First-principles data

BaSbSe₂F (space group P1̄); GW (G0W0@r2SCAN); calculated band gap 2.35 eV
Ca₂Pt₇AlP₃ (space group I4̄m2); r2SCAN; states at the Fermi level per eV per atom of its element (Ca 3d) 0.14; states at the Fermi level per eV per atom of its element (Pt 5d) 0.30; states at the Fermi level per eV per atom of its element (Al 3p) 0.11; states at the Fermi level per eV per atom of its element (P 3p) 0.30
NiAs-type AlAs (space group P63/mmc), -1% uniaxial strain along [0001]; HSE06; density of states within about 0.2 eV of the Fermi level 0.130 states/eV per atom; energy relative to the unstrained cell 0.630 meV/atom; uniaxial stress, positive in tension -1.265 GPa
Mg₂MnTaO₆ (space group P1); r2SCAN+U; highest phonon frequency 806 cm-1; highest longitudinal phonon frequency at gamma 795 cm-1; mean phonon frequency 381 cm-1; Debye temperature of the mean phonon frequency 730 K; widest phonon gap 54 cm-1; zero point energy 70.8 meV/atom
NiSi (space group Pnma), Al migration by the vacancy mechanism, orthorhombic, on Ni's site, paired with a vacancy of Ni; r2SCAN; migration barrier (along [0 1 0]) 2.52 eV; top of the highest hop in which the guest moves 1.38 eV; upper bound on the migration barrier (in all three dimensions) 2.72 eV
fcc Ag (100) grown on zinc-blende BeTe (100), fit 2; r2SCAN+rVV10; shortest distance across 2.52 Å; interface dipole -1.09 eV
Ga₃AlP₂Sb₂ (space group P3m1), +1% uniaxial strain along [11-20]; PBEsol; lowest optical phonon at the zone centre (negative if imaginary) 39.18 cm⁻¹
Ca₂MgRu₂ (space group Immm); r2SCAN; absorption of a small sphere in water (400 to 700 nm) 12 μm²/μm³; absorption of a small sphere in water (700 to 1350 nm) 3.9 μm²/μm³
Zn2Ti3O8 (space group P4332), interstitial H, in the growth that favours it most; r2SCAN with HSE06 band edges (remark: further charges may be stable); formation energy with Fermi level at valence band top (charge +1) -2.58 eV; formation energy with Fermi level at valence band top (charge 0) 1.28 eV; formation energy with Fermi level at valence band top (charge -1) 6.41 eV
SrSe₄Br₆ (space group P1̄); r2SCAN+rVV10; formation energy -0.67 eV per atom
Y₆Ru₅Zn (space group Immm); r2SCAN; volume 19.9 Å³ per atom
Ti₆AgSn (space group P6̄m2); r2SCAN; largest spin moment within a sphere 1.12 μB
Ag₂HgSnTeSe₃ (space group Cm); HSE06 with spin–orbit coupling; mean electron effective mass 0.07 electron masses
Cs2Er2PuS6 (space group C2/m); HSE06 (remark: 4f levels left out); calculated band gap 2.15 eV
Na₅CmO₄ (space group Immm); r2SCAN; mean electron effective mass 0.39 electron masses
GST124 (GeSb₂Te₄) (space group Pbam); r2SCAN+rVV10 shifted to the HSE06 gap; refractive index at 589 nm (along a) 4.53; refractive index at 589 nm (along b) 4.46; refractive index at 589 nm (along c) 4.65 [measured: GeSb2Te4 (rock salt, Fm-3m): refractive index = 3.6 (film, at 650 nm, metastable crystalline)]